| formula | space group | theory | result |
|---|---|---|---|
| AlAs4GaIn3P | C2, monoclinic | PET-MAD-S 1.6 (machine-learned potential) | conventional cell volume 1022 Å³; number of atoms in the cell 40 |
| CaMgP4Zr2 | P4/mmm, tetragonal | MACE-MPA-0 (machine-learned potential) | conventional cell volume 157.3 Å³; number of formula units Z 1 |
| Cu2F8Sr | I422, tetragonal | r²SCAN | conventional cell volume (22 atoms) 320.5 Å³ |
| stannite CuInS4Zn2 | - | r²SCAN | conventional cell volume 325.9 Å³; number of formula units Z 2 |
| Cu8Mo | I4/mmm, tetragonal | SevenNet-0 (machine-learned potential) | conventional cell volume 224.1 Å³; number of atoms in the cell 18 |
| LaPb2PtSi | I4mm, tetragonal | HSE06 | conventional cell volume 245.0 Å³; number of formula units Z 2 |
| Ga2YZn | P4/nmm, tetragonal | r²SCAN | conventional cell volume (8 atoms) 157.8 Å³ |
| wurtzite cadmium sulfide | - | CHGNet 0.3.0+D3(BJ) (machine-learned potential) | conventional cell volume (Z = 2) 101.2 Å³ |